Computed values

At the PET-OMat-S (machine-learned potential) level, NbIr2Co in Amm2 shows a bulk modulus of 277 GPa.
According to r2SCAN, TiPt3Cu2 in Cmmm has a bulk modulus of 221 GPa.
According to r2SCAN, intermetallic CaPdAl in No. 57 has a bulk modulus of 68 GPa.
At the r2SCAN level, antiperovskite potassium auride oxide shows a bulk modulus of 22 GPa.
At the r2SCAN level, strontium zinc tantalate in No. 164 shows a bulk modulus of 162 GPa.
At the r2SCAN+rVV10 level, chalcopyrite zinc silicon arsenide shows a bulk modulus of 80 GPa.
At the r2SCAN+U level, LiMnFeF6 in P321 shows a bulk modulus of 70 GPa.
At the r2SCAN level, platinum aluminum antimonide (Pt9Al2Sb) in No. 123 shows a bulk modulus of 234 GPa.